{"compound": "K₂NpBr₆", "space_group": "P-31m", "method": "r2SCAN+rVV10", "effective density of valence states at 300 K [per cm³]": 6.4e+20, "distance to the next valence band of its spin [eV]": 0.00, "distance to the valence top of the other spin [eV]": 0.66}
{"compound": "Tl₂TcBrCl₆", "space_group": "P1", "method": "r2SCAN+rVV10", "effective density of valence states at 300 K [per cm³]": 2.3e+20, "distance to the next valence band of its spin [eV]": 0.61, "distance to the valence top of the other spin [eV]": 0.26}
{"compound": "C₁₄H₁₈Co₂N₂O₁₄", "space_group": "P-1", "method": "r2SCAN+U+rVV10", "effective density of valence states at 300 K [per cm³]": 7.8e+20, "distance to the next valence band of its spin [eV]": 0.18}
{"compound": "LiCaMnF₆", "space_group": "C2/c", "method": "r2SCAN+U", "effective density of valence states at 300 K [per cm³]": 4.5e+20, "distance to the next valence band of its spin [eV]": 0.00, "distance to the valence top of the other spin [eV]": 2.43}
{"compound": "MnVAsO₆", "space_group": "P-31c", "method": "r2SCAN+U", "effective density of valence states at 300 K [per cm³]": 5.5e+19, "distance to the next valence band of its spin [eV]": 0.31, "distance to the valence top of the other spin [eV]": 1.46}
{"compound": "SrCa₂CuF₈", "space_group": "P-1", "method": "r2SCAN", "effective density of valence states at 300 K [per cm³]": 6.8e+20, "distance to the next valence band of its spin [eV]": 0.38, "distance to the valence top of the other spin [eV]": 0.33}
{"compound": "CaFeV(P2O7)2", "space_group": "P1", "method": "r2SCAN+U", "effective density of valence states at 300 K [per cm³]": 7.1e+20, "distance to the next valence band of its spin [eV]": 0.03, "distance to the valence top of the other spin [eV]": 1.59}
{"compound": "USeCl", "space_group": "P-1", "method": "r2SCAN+rVV10", "effective density of valence states at 300 K [per cm³]": 2.6e+20, "distance to the next valence band of its spin [eV]": 0.01, "distance to the valence top of the other spin [eV]": 2.04}
{"compound": "Cs₂Cu₃SnF₁₂", "space_group": "R-3m", "method": "r2SCAN", "effective density of valence states at 300 K [per cm³]": 2e+20, "distance to the next valence band of its spin [eV]": 0.12, "distance to the valence top of the other spin [eV]": 0.08}
{"compound": "Mg2MnSnO6", "space_group": "R3", "method": "r2SCAN+U", "effective density of valence states at 300 K [per cm³]": 1.6e+21, "distance to the next valence band of its spin [eV]": 0.02, "distance to the valence top of the other spin [eV]": 0.11}
{"compound": "V₇Sb₃O₂₄", "space_group": "P1", "method": "r2SCAN+U", "effective density of valence states at 300 K [per cm³]": 9.6e+20, "distance to the next valence band of its spin [eV]": 0.01, "distance to the valence top of the other spin [eV]": 1.77}
{"compound": "TlBiCoF6", "space_group": "P3", "method": "r2SCAN+U", "effective density of valence states at 300 K [per cm³]": 5e+20, "distance to the next valence band of its spin [eV]": 0.02, "distance to the valence top of the other spin [eV]": 0.26}
{"compound": "Ce₂GeCl₂", "space_group": "P-3m1", "method": "r2SCAN+rVV10", "effective density of valence states at 300 K [per cm³]": 4.1e+21, "distance to the next valence band of its spin [eV]": 0.00, "distance to the valence top of the other spin [eV]": 0.32}
{"compound": "AgPdF₆", "space_group": "P-1", "method": "r2SCAN", "effective density of valence states at 300 K [per cm³]": 3.7e+20, "distance to the next valence band of its spin [eV]": 0.02, "distance to the valence top of the other spin [eV]": 0.16}
{"compound": "GaNb₄Te₄Se₄", "space_group": "F-43m", "method": "r2SCAN+rVV10", "effective density of valence states at 300 K [per cm³]": 2e+20, "distance to the next valence band of its spin [eV]": 0.22, "distance to the valence top of the other spin [eV]": 0.17}
{"compound": "CsNiCoCl₆", "space_group": "P312", "method": "r2SCAN+U+rVV10", "effective density of valence states at 300 K [per cm³]": 4.8e+20, "distance to the next valence band of its spin [eV]": 0.00, "distance to the valence top of the other spin [eV]": 0.27}